Calculated properties

Pd₁₃Si₂ (#2) | DFT (r2SCAN) | plasma frequency: 3.87 eV | Fermi velocity vF (rms): 4.04 ×10⁵ m/s | resistivity–mean free path product (ρλ): 14.6 ×10⁻¹⁶ Ω m² | lowest plasma frequency ωp: 3.58 eV | max. plasma freq.: 4.06 eV | ρλ along the most favorable axis: 13.4 ×10⁻¹⁶ Ω m²
ZnInAl (#11) | DFT (r2SCAN) | plasma frequency: 7.23 eV | Fermi velocity vF (rms): 11.3 ×10⁵ m/s | resistivity–mean free path product (ρλ): 11.3 ×10⁻¹⁶ Ω m² | lowest plasma frequency ωp: 6.01 eV | max. plasma freq.: 8.09 eV | ρλ along the most favorable axis: 9.31 ×10⁻¹⁶ Ω m²
ordered SrIn₀.₅Ga₁.₅ (#8) | DFT (r2SCAN) | plasma frequency: 2.60 eV | Fermi velocity vF (rms): 6.07 ×10⁵ m/s | resistivity–mean free path product (ρλ): 47.2 ×10⁻¹⁶ Ω m² | lowest plasma frequency ωp: 2.24 eV | max. plasma freq.: 3.10 eV | ρλ along the most favorable axis: 34.0 ×10⁻¹⁶ Ω m²
Sc₆RhZn₅ (#65) | DFT (r2SCAN) | plasma frequency: 3.41 eV | Fermi velocity vF (rms): 3.68 ×10⁵ m/s | resistivity–mean free path product (ρλ): 16.3 ×10⁻¹⁶ Ω m² | lowest plasma frequency ωp: 3.03 eV | max. plasma freq.: 3.79 eV | ρλ along the most favorable axis: 13.5 ×10⁻¹⁶ Ω m²
Mo₃Cr₃B₄ (#38) | DFT (r2SCAN) | plasma frequency: 2.85 eV | Fermi velocity vF (rms): 2.61 ×10⁵ m/s | resistivity–mean free path product (ρλ): 17.4 ×10⁻¹⁶ Ω m² | lowest plasma frequency ωp: 2.54 eV | max. plasma freq.: 3.02 eV | ρλ along the most favorable axis: 14.8 ×10⁻¹⁶ Ω m²
FeCu₄Au₅ (#123) | DFT (r2SCAN) | plasma frequency: 6.11 eV | Fermi velocity vF (rms): 7.60 ×10⁵ m/s | resistivity–mean free path product (ρλ): 10.6 ×10⁻¹⁶ Ω m² | lowest plasma frequency ωp: 4.55 eV | max. plasma freq.: 6.76 eV | ρλ along the most favorable axis: 8.53 ×10⁻¹⁶ Ω m²
Sc₅Ga₂Si (#140) | DFT (r2SCAN) | plasma frequency: 1.87 eV | Fermi velocity vF (rms): 1.84 ×10⁵ m/s | resistivity–mean free path product (ρλ): 29.9 ×10⁻¹⁶ Ω m² | lowest plasma frequency ωp: 1.81 eV | max. plasma freq.: 1.90 eV | ρλ along the most favorable axis: 28.9 ×10⁻¹⁶ Ω m²
AuCr2Te4 (Fd-3m) | r²SCAN+rVV10 | plasma frequency: 2.78 eV | Fermi velocity vF (rms): 4.74 ×10⁵ m/s | resistivity–mean free path product (ρλ): 32.9 ×10⁻¹⁶ Ω m² | transport spin polarization Pt: 1 %
Y2ScAs2 (P4/mbm) | DFT (r2SCAN) | plasma frequency: 2.20 eV | Fermi velocity vF (rms): 2.41 ×10⁵ m/s | resistivity–mean free path product (ρλ): 28.2 ×10⁻¹⁶ Ω m² | lowest plasma frequency ωp: 2.12 eV | max. plasma freq.: 2.24 eV | ρλ along the most favorable axis: 26.9 ×10⁻¹⁶ Ω m²
Sr₃GaAl₃ (#12) | DFT (r2SCAN) | plasma frequency: 2.92 eV | Fermi velocity vF (rms): 4.80 ×10⁵ m/s | resistivity–mean free path product (ρλ): 30.0 ×10⁻¹⁶ Ω m² | lowest plasma frequency ωp: 1.43 eV | max. plasma freq.: 4.36 eV | ρλ along the most favorable axis: 14.2 ×10⁻¹⁶ Ω m²
BaLa2P (R3m) | r²SCAN+rVV10 | plasma frequency: 1.53 eV | Fermi velocity vF (rms): 1.76 ×10⁵ m/s | resistivity–mean free path product (ρλ): 41.9 ×10⁻¹⁶ Ω m² | lowest plasma frequency ωp: 0.42 eV | max. plasma freq.: 1.84 eV | ρλ along the most favorable axis: 28.8 ×10⁻¹⁶ Ω m²
Ca₅Ga₂N₄ (#64) | DFT (r2SCAN) | plasma frequency: 2.11 eV | Fermi velocity vF (rms): 3.73 ×10⁵ m/s | resistivity–mean free path product (ρλ): 50.3 ×10⁻¹⁶ Ω m² | lowest plasma frequency ωp: 0.35 eV | max. plasma freq.: 3.56 eV | ρλ along the most favorable axis: 17.6 ×10⁻¹⁶ Ω m²
Ba₄AgAu₃ (#6) | DFT (r2SCAN) | plasma frequency: 2.65 eV | Fermi velocity vF (rms): 3.79 ×10⁵ m/s | resistivity–mean free path product (ρλ): 28.6 ×10⁻¹⁶ Ω m² | lowest plasma frequency ωp: 2.38 eV | max. plasma freq.: 2.97 eV | ρλ along the most favorable axis: 23.8 ×10⁻¹⁶ Ω m²
WCrMn2Fe2Al2 (P-4m2) | DFT (r2SCAN) | plasma frequency: 2.64 eV | Fermi velocity vF (rms): 2.06 ×10⁵ m/s | resistivity–mean free path product (ρλ): 15.9 ×10⁻¹⁶ Ω m² | lowest plasma frequency ωp: 1.32 eV | max. plasma freq.: 3.10 eV | ρλ along the most favorable axis: 11.9 ×10⁻¹⁶ Ω m²
BaAuIn₂Si (#107) | DFT (r2SCAN) | plasma frequency: 4.24 eV | Fermi velocity vF (rms): 7.52 ×10⁵ m/s | resistivity–mean free path product (ρλ): 21.9 ×10⁻¹⁶ Ω m² | lowest plasma frequency ωp: 2.79 eV | max. plasma freq.: 4.80 eV | ρλ along the most favorable axis: 17.6 ×10⁻¹⁶ Ω m²
LaIrCd (#63) | DFT (r2SCAN) | plasma frequency: 3.81 eV | Fermi velocity vF (rms): 5.27 ×10⁵ m/s | resistivity–mean free path product (ρλ): 19.2 ×10⁻¹⁶ Ω m² | lowest plasma frequency ωp: 2.34 eV | max. plasma freq.: 4.88 eV | ρλ along the most favorable axis: 11.9 ×10⁻¹⁶ Ω m²
K₂BeVSe₄ (#70) | r²SCAN+rVV10 | plasma frequency: 1.30 eV | Fermi velocity vF (rms): 2.39 ×10⁵ m/s | resistivity–mean free path product (ρλ): 72.0 ×10⁻¹⁶ Ω m² | lowest plasma frequency ωp: 0.39 eV | max. plasma freq.: 2.19 eV | ρλ along the most favorable axis: 25.9 ×10⁻¹⁶ Ω m²
Ni₅RuZn₄ (#123) | DFT (r2SCAN) | plasma frequency: 4.69 eV | Fermi velocity vF (rms): 4.14 ×10⁵ m/s | resistivity–mean free path product (ρλ): 10.9 ×10⁻¹⁶ Ω m² | lowest plasma frequency ωp: 4.10 eV | max. plasma freq.: 4.96 eV | ρλ along the most favorable axis: 9.51 ×10⁻¹⁶ Ω m²
CuIn₂Se₂S₂ (#5) | r²SCAN+rVV10 | plasma frequency: 2.12 eV | Fermi velocity vF (rms): 2.44 ×10⁵ m/s | resistivity–mean free path product (ρλ): 28.9 ×10⁻¹⁶ Ω m² | lowest plasma frequency ωp: 1.96 eV | max. plasma freq.: 2.30 eV | ρλ along the most favorable axis: 25.0 ×10⁻¹⁶ Ω m²
Ba₅GaSi₂ (#140) | DFT (r2SCAN) | plasma frequency: 1.46 eV | Fermi velocity vF (rms): 2.51 ×10⁵ m/s | resistivity–mean free path product (ρλ): 67.0 ×10⁻¹⁶ Ω m² | lowest plasma frequency ωp: 1.02 eV | max. plasma freq.: 1.64 eV | ρλ along the most favorable axis: 56.6 ×10⁻¹⁶ Ω m²
Hf3ZrAl8 (R3m) | DFT (r2SCAN) | plasma frequency: 1.91 eV | Fermi velocity vF (rms): 3.46 ×10⁵ m/s | resistivity–mean free path product (ρλ): 54.9 ×10⁻¹⁶ Ω m² | lowest plasma frequency ωp: 1.91 eV | max. plasma freq.: 1.92 eV | ρλ along the most favorable axis: 54.8 ×10⁻¹⁶ Ω m²
Sc2AgIn5 (Pbam) | DFT (r2SCAN) | plasma frequency: 4.19 eV | Fermi velocity vF (rms): 6.36 ×10⁵ m/s | resistivity–mean free path product (ρλ): 19.4 ×10⁻¹⁶ Ω m² | lowest plasma frequency ωp: 4.11 eV | max. plasma freq.: 4.31 eV | ρλ along the most favorable axis: 18.1 ×10⁻¹⁶ Ω m²
MgNiAs (#166) | DFT (r2SCAN) | plasma frequency: 4.29 eV | Fermi velocity vF (rms): 5.01 ×10⁵ m/s | resistivity–mean free path product (ρλ): 14.3 ×10⁻¹⁶ Ω m² | lowest plasma frequency ωp: 4.14 eV | max. plasma freq.: 4.36 eV | ρλ along the most favorable axis: 14.1 ×10⁻¹⁶ Ω m²
BaSrGaSi (#38) | DFT (r2SCAN) | plasma frequency: 2.01 eV | Fermi velocity vF (rms): 3.36 ×10⁵ m/s | resistivity–mean free path product (ρλ): 41.9 ×10⁻¹⁶ Ω m² | lowest plasma frequency ωp: 0.77 eV | max. plasma freq.: 2.75 eV | ρλ along the most favorable axis: 22.0 ×10⁻¹⁶ Ω m²